Calculated properties

monoclinic Pa2TeCl8 [C2/m] by r2SCAN shifted to the HSE06 gap + SOC => refractive index at 589 nm (at 21° from a) 2.04, refractive index at 589 nm (along b) 2.04, refractive index at 589 nm (at 13° from c) 2.88
La3YCu2O8 [P4mm] by r2SCAN shifted to the HSE06 gap => refractive index at 589 nm (across c) 2.64, refractive index at 589 nm (along c) 2.00
monoclinic C11H15N3O3 [P21] by r2SCAN+rVV10 shifted to the HSE06 gap => refractive index at 589 nm (along b) 1.66, refractive index at 589 nm (at 25° from c) 1.82, refractive index at 589 nm (at 40° from a) 2.64
orthorhombic BaY2S4 [Pnma] by r2SCAN+rVV10 shifted to the HSE06 gap => refractive index at 589 nm (along a) 2.42, refractive index at 589 nm (along b) 2.47, refractive index at 589 nm (along c) 2.46
hexagonal Cm(OH)3 [P63/m] by r2SCAN shifted to the HSE06 gap => refractive index at 589 nm (across c) 1.82, refractive index at 589 nm (along c) 1.84
orthorhombic BiNbO4 [Cmc21] by r2SCAN shifted to the HSE06 gap => refractive index at 589 nm (along a) 2.51, refractive index at 589 nm (along b) 2.41, refractive index at 589 nm (along c) 2.41
K4HgBi2 [R-3m] by r2SCAN shifted to the HSE06 gap + SOC => refractive index at 589 nm (across c) 2.45, refractive index at 589 nm (along c) 4.17
monoclinic SiP4H8 [P21/c] by r2SCAN+rVV10 shifted to the HSE06 gap => refractive index at 589 nm (at 38° from a) 2.03, refractive index at 589 nm (along b) 2.04, refractive index at 589 nm (at 51° from c) 2.08
SrGa4Se7 [Pmn21] by r2SCAN+rVV10 shifted to the HSE06 gap => refractive index at 589 nm (along a) 2.78, refractive index at 589 nm (along b) 2.70, refractive index at 589 nm (along c) 2.65
tetragonal Sr2ZnO2Br2 [I4/mmm] by r2SCAN+rVV10 shifted to the HSE06 gap => refractive index at 589 nm (across c) 1.95, refractive index at 589 nm (along c) 1.98
C16H14OS [Pc] by r2SCAN+rVV10 shifted to the HSE06 gap => refractive index at 589 nm (at 3° from c) 1.70, refractive index at 589 nm (along b) 1.88, refractive index at 589 nm (nearly perpendicular to the bc plane) 2.10
SrAu2P4 [Fddd] by r2SCAN shifted to the HSE06 gap => refractive index at 589 nm (along a) 4.11, refractive index at 589 nm (along b) 4.83, refractive index at 589 nm (along c) 3.79
stillwellite-type PrGeBO5 [P31] by r2SCAN shifted to the HSE06 gap => refractive index at 589 nm (across c) 1.81, refractive index at 589 nm (along c) 1.85
orthorhombic CdHgSn2Se2 [Pmma], superlattice with a 2 + 2 repeat by r2SCAN (remark: doubtful) => refractive index at 589 nm 3.771
orthorhombic Cs2CdI3Br [Immm] by r2SCAN+rVV10 shifted to the HSE06 gap => refractive index at 589 nm (along a) 1.94, refractive index at 589 nm (along b) 2.01, refractive index at 589 nm (along c) 2.01
C17H16N2O3 [P-1] by r2SCAN+rVV10 shifted to the HSE06 gap => refractive index at 589 nm (at 52° from b) 1.68, refractive index at 589 nm (at 34° from c) 1.86, refractive index at 589 nm (at 32° from a) 2.20
monoclinic Cs3VO2(SO4)2 [P2/c] by r2SCAN shifted to the HSE06 gap => refractive index at 589 nm (at 18° from a) 1.60, refractive index at 589 nm (at 38° from c) 1.64, refractive index at 589 nm (along b) 1.64
monoclinic Sr2ZnPoO6 [C2/m] by r2SCAN shifted to the HSE06 gap => refractive index at 589 nm (at 49° from c) 2.44, refractive index at 589 nm (along b) 2.47, refractive index at 589 nm (at 14° from a) 2.49
tetragonal BiCu2AlS4 [I-42m] by r2SCAN shifted to the HSE06 gap + SOC => refractive index at 589 nm (across c) 2.75, refractive index at 589 nm (along c) 3.09
orthorhombic BiInSe [Pnma] by r2SCAN+rVV10 shifted to the HSE06 gap => refractive index at 589 nm (along a) 4.76, refractive index at 589 nm (along b) 4.36, refractive index at 589 nm (along c) 4.03
rhombohedral AgScTe2 [R-3m] by r2SCAN shifted to the HSE06 gap + SOC => refractive index at 589 nm (across c) 4.30, refractive index at 589 nm (along c) 4.02
orthorhombic Lu3B5O12 [Pmna] by r2SCAN shifted to the HSE06 gap => refractive index at 589 nm (along a) 1.85, refractive index at 589 nm (along b) 1.84, refractive index at 589 nm (along c) 1.81
Zn2TeO5 [C2/c] by r2SCAN shifted to the HSE06 gap => refractive index at 589 nm (at 23° from c) 1.98, refractive index at 589 nm (at 44° from a) 2.00, refractive index at 589 nm (along b) 2.02
orthorhombic AcFeO3 [Imma] by r2SCAN+U shifted to the HSE06 gap => refractive index at 589 nm (along a) 2.29, refractive index at 589 nm (along b) 2.29, refractive index at 589 nm (along c) 2.31
monoclinic Rb2MgPd2O6 [C2/m] by r2SCAN shifted to the HSE06 gap => refractive index at 589 nm (perpendicular to the ab plane) 2.11, refractive index at 589 nm (along a) 2.49, refractive index at 589 nm (along b) 2.49
monoclinic K3Mg2NpS6 [C2/m] by r2SCAN shifted to the HSE06 gap => refractive index at 589 nm (perpendicular to the ab plane) 2.27, refractive index at 589 nm (at 21° from a) 2.46, refractive index at 589 nm (at 21° from b) 2.58
monoclinic SrTeS3 [P21/m] by r2SCAN+rVV10 shifted to the HSE06 gap => refractive index at 589 nm (nearly perpendicular to the ab plane) 3.35, refractive index at 589 nm (at 10° from a) 4.12, refractive index at 589 nm (along b) 4.91
orthorhombic CsK2TeCl [Cmcm] by r2SCAN+rVV10 shifted to the HSE06 gap => refractive index at 589 nm (along a) 1.86, refractive index at 589 nm (along b) 1.90, refractive index at 589 nm (along c) 1.87
monoclinic SrN [C2/m] by r2SCAN shifted to the HSE06 gap => refractive index at 589 nm (along b) 2.06, refractive index at 589 nm (at 18° from c) 2.42, refractive index at 589 nm (at 22° from a) 2.96
triclinic C12H14CoN4O6 [P-1] by r2SCAN+rVV10 shifted to the HSE06 gap => refractive index at 589 nm (at 50° from a) 1.49, refractive index at 589 nm (at 32° from b) 1.88, refractive index at 589 nm (at 41° from c) 1.93
monoclinic Rb6ZnFeO5 [Cm] by r2SCAN+U shifted to the HSE06 gap => refractive index at 589 nm (at 26° from a) 1.83, refractive index at 589 nm (along b) 1.86, refractive index at 589 nm (at 30° from c) 1.89
TlCeMo2O8 [P-3m1] by r2SCAN+U shifted to the HSE06 gap => refractive index at 589 nm (across c) 1.85, refractive index at 589 nm (along c) 1.89